Calculated properties

formula; space group; functional; result
K2PdS2; Immm, #71; GW (G0W0@r2SCAN); "calculated minimum direct energy gap 3.02 eV; renormalisation factor Z at the valence-band maximum 0.74; spectral weight of the quasiparticle peak at the CBM 0.76; calculated band gap with SOC 2.50 eV; calculated lowest direct bandgap including spin-orbit interaction 3.02 eV"
CaLaMnSnO6; P1; HSE06; "calculated minimum direct energy gap 2.49 eV; calculated band gap with SOC 2.39 eV"
CaAsP2; P-1, #2; HSE06; "calculated minimum direct energy gap 0.36 eV; calculated band gap with SOC 0.36 eV; calculated lowest direct bandgap including spin-orbit interaction 0.36 eV"
LaBi5O9; Cm, #8; HSE06; "calculated minimum direct energy gap 2.13 eV; calculated band gap with SOC 2.06 eV"
chalcopyrite MgGeAs2; -; HSEsol; "calculated minimum direct energy gap 1.58 eV; calculated band gap with SOC 1.51 eV; crystal density 4.24 g/cc; decomposition energy (negative if stable) 12 meV/atom"
Ra3In2O5Br2; I4/mmm; HSE06; "calculated minimum direct energy gap 3.01 eV; calculated band gap with SOC 2.38 eV; calculated lowest direct bandgap including spin-orbit interaction 2.82 eV"
AgCuAl2S4; I-42m, #121; HSE06; calculated minimum direct energy gap 2.53 eV
TlHgCoCl5; C2/c, #15; HSE06; "calculated minimum direct energy gap 3.04 eV; calculated band gap with SOC 3.03 eV"